Calculated properties

PET-OMAD-S (machine-learned potential) run on AlGaS3 [R3c] finished: volume of the unit cell (hexagonal axes, Z = 6) = 525.7 Å³, volume per atom = 17.52 Å³
r2SCAN run on orthorhombic ScCoSn [Imm2] finished: volume of the unit cell = 227.8 Å³, number of formula units Z = 4
TM run on tetragonal MoPtNi2 [I4/mmm] finished: volume of the unit cell (Z = 2) = 102.2 Å³, volume per atom = 12.77 Å³
PBEsol run on tetragonal ZrVC2 [P4/mmm] finished: volume of the unit cell (4 atoms) = 43.29 Å³